Computed values

| Compound | Symmetry | Theory | Result |
|---|---|---|---|
| NbMo₄Cr | P4/mmm, No. 123 | r2SCAN | mean net atomic charge of Nb from Bader analysis 0.61 e; mean net atomic charge of Mo from Bader analysis -0.21 e; mean net atomic charge of Cr from Bader analysis 0.22 e |
| FeCo₂Ni₃ | P2₁/m, No. 11 | r2SCAN | mean net atomic charge of Fe from Bader analysis 0.32 e; mean net atomic charge of Co from Bader analysis 0.03 e; mean net atomic charge of Ni from Bader analysis -0.13 e |
| K₅Pb₃As₃ | Pnma, No. 62 | r²SCAN+rVV10 | mean net atomic charge of K from Bader analysis 0.76 e; mean net atomic charge of Pb from Bader analysis -0.03 e; mean net atomic charge of As from Bader analysis -1.23 e |
| Cs₂CrBr₆ | Fm3̄m, No. 225 | r²SCAN+U+rVV10 | mean net atomic charge of Cs from Bader analysis 0.84 e; mean net atomic charge of Cr from Bader analysis 1.49 e; mean net atomic charge of Br from Bader analysis -0.53 e |
| Na₃I₂Br | Immm, No. 71 | r²SCAN+rVV10 | mean net atomic charge of Na from Bader analysis 0.87 e; mean net atomic charge of I from Bader analysis -0.86 e; mean net atomic charge of Br from Bader analysis -0.89 e |
| YSiO₂N | Cmcm, No. 63 | r2SCAN | mean net atomic charge of Y from Bader analysis 2.27 e; mean net atomic charge of Si from Bader analysis 3.26 e; mean net atomic charge of O from Bader analysis -1.61 e; mean net atomic charge of N from Bader analysis -2.31 e |
| HfZrCu₂Ga₂ | P6̄m2, No. 187 | r2SCAN | mean net atomic charge of Hf from Bader analysis 1.60 e; mean net atomic charge of Zr from Bader analysis 1.50 e; mean net atomic charge of Cu from Bader analysis -0.85 e; mean net atomic charge of Ga from Bader analysis -0.70 e |
| CaBiPuO₆ | P3̄1c, No. 163 | r²SCAN+U | mean net atomic charge of Ca from Bader analysis 1.67 e; mean net atomic charge of Bi from Bader analysis 2.00 e; mean net atomic charge of Pu from Bader analysis 2.72 e; mean net atomic charge of O from Bader analysis -1.07 e |
| MgTaCoIr | F4̄3m, No. 216 | r2SCAN | mean net atomic charge of Mg from Bader analysis 1.61 e; mean net atomic charge of Ta from Bader analysis 1.28 e; mean net atomic charge of Co from Bader analysis -0.56 e; mean net atomic charge of Ir from Bader analysis -2.32 e |
| Ti₄CoN₂ | Cmcm, No. 63 | r2SCAN | mean net atomic charge of Ti from Bader analysis 1.42 e; mean net atomic charge of Co from Bader analysis -1.95 e; mean net atomic charge of N from Bader analysis -1.86 e |
| Rb₂ReI₄Br₂ | C2/m, No. 12 | r²SCAN+rVV10 | mean net atomic charge of Rb from Bader analysis 0.85 e; mean net atomic charge of Re from Bader analysis 1.18 e; mean net atomic charge of I from Bader analysis -0.45 e; mean net atomic charge of Br from Bader analysis -0.54 e |
| CaMg2Pt | Pnma | r2SCAN | mean net atomic charge of Ca from Bader analysis 1.32 e; mean net atomic charge of Mg from Bader analysis 1.29 e; mean net atomic charge of Pt from Bader analysis -3.89 e |
| MgPdSn | F4̄3m, No. 216 | r2SCAN | mean net atomic charge of Mg from Bader analysis 1.57 e; mean net atomic charge of Pd from Bader analysis -1.55 e; mean net atomic charge of Sn from Bader analysis -0.03 e |
| Ti₈Sn₂Bi | C2/m, No. 12 | r2SCAN | mean net atomic charge of Ti from Bader analysis 0.56 e; mean net atomic charge of Sn from Bader analysis -1.52 e; mean net atomic charge of Bi from Bader analysis -1.44 e |
| Sr₂MnAlSe₅ | Cmc2₁, No. 36 | r²SCAN+rVV10 | mean net atomic charge of Sr from Bader analysis 1.51 e; mean net atomic charge of Mn from Bader analysis 1.21 e; mean net atomic charge of Al from Bader analysis 2.23 e; mean net atomic charge of Se from Bader analysis -1.29 e |
| Sc₃Ag₂Zn₇ | R3̄m, No. 166 | r2SCAN | mean net atomic charge of Sc from Bader analysis 1.51 e; mean net atomic charge of Ag from Bader analysis -0.64 e; mean net atomic charge of Zn from Bader analysis -0.47 e |